formula	space group	system	method	remark	result
cubic Zr<sub>4</sub>Ru<sub>2</sub>N	Fd-3m, cubic	-	r2SCAN meta-GGA	-	volume 16.9 Å³ per atom
orthorhombic CaMn<sub>2</sub>O<sub>2</sub>(PO<sub>4</sub>)<sub>2</sub>	Fddd, orthorhombic	-	r²SCAN+U	-	bulk over shear modulus 1.60; longitudinal sound speed 8.15 km/s; transverse sound speed 4.76 km/s; mean sound speed 5.28 km/s; Debye temperature 717 K; minimum lattice thermal conductivity 2.0 W/(m K)
orthorhombic AlBNP	Pmm2, orthorhombic	-	DFT (PBEsol)	-	density of states within about 0.2 eV of the Fermi level 0.168 states/eV per atom; mean Fermi velocity 8.394 10⁵ m/s
Ba3CuSb2O9	Cmc21	-	HSE06 hybrid DFT	-	theoretical least direct gap 2.21 eV; theoretical band gap with spin-orbit coupling 2.21 eV
BaLaBiZrO6	R3	-	r²SCANh	-	onset of strong absorption (10 per μm) 5.039 eV; reflectance at 589 nm 12.96 %; refractive index at 589 nm 2.125; extinction coefficient at 589 nm 0.000; refractive index at 193 nm 2.970; extinction coefficient at 193 nm 0.929
tetragonal V<sub>2</sub>AgPd<sub>5</sub>	I4/mmm, tetragonal	-	DFT-LDA	not the ground state; doubtful: it includes the strain energy of another functional's geometry	formation energy -0.09 eV per atom
monoclinic AlNbO4	C2/m	Ta substituting for Nb, 1 in 6	r²SCAN+rVV10	doubtful: it includes the strain energy of another functional's geometry	substitution energy -1.22 eV
Cr3Nb5Se20	Pm	-	r²SCAN+rVV10	-	exfoliation energy 25.7 meV/Å²; exfoliation energy without the dispersion term 7.1 meV/Å²
tetragonal Zr<sub>2</sub>TiPd<sub>9</sub>	P4/mmm, tetragonal	-	r2SCAN meta-GGA	-	volume 15.6 Å³ per atom
monoclinic Ca<sub>2</sub>Bi<sub>2</sub>O<sub>2</sub>S<sub>3</sub>	C2/m, monoclinic	(001) facet, a half-occupied layer of S termination above Bi	r2SCAN meta-GGA	-	surface energy 0.41 J/m²
YCu2Si2	I4/mmm	-	r2SCAN meta-GGA	-	resistivity rise at 300 K 0.39 % per K; resistivity at 77 K 1.2 μΩ cm; resistivity of 8nm wire along best of three axes at 300 K 26 μΩ cm; current weighted mean free path at 300 K 17 nm; Drude lifetime at 300 K 19 fs; electronic thermal conductivity by Wiedemann Franz at 300 K 74 W/(m K)
monoclinic CrTa<sub>2</sub>SeS<sub>5</sub>	Cm, monoclinic	-	r²SCAN+rVV10	-	layer step in vacuum level 0.14 eV; layer net moment 2 μB per formula unit; layer thickness between outermost nuclei 3.21 Å; layer strain when freed 0.0 %; layer spacing in the crystal 6.20 Å; shortest contact between layers 3.54 Å
cubic LaSn<sub>3</sub> (100) grown on tetragonal SnO<sub>2</sub> (100)	-	-	r²SCAN+rVV10	-	shortest distance across 2.16 Å; interface dipole -2.43 eV
orthorhombic CdNiF<sub>4</sub>	Cmmm, orthorhombic	(100) facet, 10.4-Å-thick slab	LDA+U	-	largest spin moment on one atom 1.778 μB
TaSbS4	P2/m	-	r²SCAN+rVV10	-	theoretical band gap with spin-orbit coupling 0.00 eV
tetragonal Sr<sub>2</sub>Ca<sub>2</sub>SbAsO	I4mm, tetragonal	300 K	r²SCAN+rVV10	-	median speed (heat carriers along the worst direction) 2.1 km/s; median lifetime (heat carriers along the worst direction) 20 ps
Cs2TlGaTe4	C2/c	-	r2SCAN meta-GGA	-	formation energy -0.81 eV per atom
BaAu2F12	P-4m2	-	r²SCAN+rVV10 and r²SCAN	-	strongest Raman line 595 cm-1; strongest Raman line percent of area 33; strongest Raman line efficiency 500 ×10⁻⁹ per cm per sr; total Raman efficiency 1500 ×10⁻⁹ per cm per sr; mean electronic permittivity 2.47
Ga27As26N	P1	O on N's site	DD-RSH-CAM	-	transition level above valence band (+1/0) 0.88 eV; transition level below conduction band (+1/0) 0.30 eV; transition level above valence band (0/-1) 0.94 eV; transition level below conduction band (0/-1) 0.23 eV
K2PbCeS4	P2/m	-	HSE06 hybrid DFT	-	theoretical band gap 1.37 eV
AgTaSe3	Cmcm	-	DFT (PBEsol)	-	elastic Debye temperature 243.9 K
monoclinic AgZrBr<sub>6</sub>	C2/m, monoclinic	-	r²SCAN+rVV10	-	hole density of states mass 4.6 m_e; effective density of valence states at 300 K 2.5e+20 per cm³; distance to the next valence band of its spin 0.01 eV
TlSr(CO3)2	C2/c	-	r2SCAN meta-GGA	-	volume 13.9 Å³ per atom
tetragonal ScHf<sub>2</sub>Si<sub>2</sub>	P4/mbm, tetragonal	-	r2SCAN meta-GGA	-	unscreened plasma energy of free electrons 2.84 eV; least unscreened plasma energy over polarisations 2.78 eV; lowest plasmon 17.67 eV; sunlight absorbed by an opaque piece 48 %; daylight through a 10 nm film 24 %; width of hyperbolic range 0.00 eV